First-principles data

With DFT (PBEsol), we obtain for Cu5O8 [F-43m, no. 216] a volume of the conventional unit cell (Z = 4) of 543.2 Å³ and a volume per atom of 10.45 Å³.